Computed values

crystal  space group  case  method  result
AsSeBr  P2$_{1}$/m  -  an independent-particle absorption spectrum (r2SCAN, shifted to HSE06's gap)  electronic permittivity by independent particles 10.64; long-wave birefringence by independent particles 0.386; long-wave refractive index by independent particles 3.26; theoretical height of the onset of absorption above the band gap 0.12 eV
BaCuScTe$_{3}$  Cmcm  -  r2SCAN+rVV10 with independent particles and HSE06's gap  electronic permittivity by independent particles 9.03; spread of the onset of absorption between polarisations 0.60 eV; limiting solar efficiency of a film 500 nm thick 16.6 %; absorption coefficient at 589 nm 7.24 per μm
indium oxybromide  Pmmn  -  r2SCAN+rVV10 with independent particles and r2SCAN+rVV10's gap  electronic permittivity by independent particles 4.10; Abbe number 15.4; spread of the onset of absorption between polarisations 0.27 eV
Hg$_{2}$Ti$_{2}$O(PO$_{4}$)$_{2}$  I4/m  -  an independent-particle absorption spectrum (r2SCAN+rVV10, shifted to HSE06's gap)  electronic permittivity by independent particles 5.14; long-wave birefringence by independent particles 0.731; long-wave refractive index by independent particles 2.27; spread of the onset of absorption between polarisations 0.01 eV; theoretical height of the onset of absorption above the band gap 0.05 eV
GaSi$_{2}$As  R3m  -  an independent-particle absorption spectrum (r2SCAN, shifted to HSE06's gap)  electronic permittivity by independent particles 10.90; long-wave birefringence by independent particles 0.115; long-wave refractive index by independent particles 3.30; spread of the onset of absorption between polarisations 0.74 eV; theoretical height of the onset of absorption above the band gap 0.71 eV
Na₃AuTe₂  R-3c  gap: own, wavelength: 589, thickness: 500  r2SCAN+rVV10 with independent particles and r2SCAN+rVV10's gap  electronic permittivity by independent particles 5.80
KBaGeP$_{2}$  Fmmm  -  r2SCAN+rVV10 with independent particles and HSE06's gap  electronic permittivity by independent particles 8.94; spread of the onset of absorption between polarisations 0.39 eV; absorption coefficient at 589 nm 29.50 per μm
Ba$_{4}$BeO$_{3}$Te$_{2}$  P6$_{3}$/mmc  -  r2SCAN with independent particles and HSE06's gap  electronic permittivity by independent particles 4.44; Abbe number 10.9; spread of the onset of absorption between polarisations 0.04 eV; limiting solar efficiency of a film 500 nm thick 1.9 %; absorption coefficient at 589 nm 0.00 per μm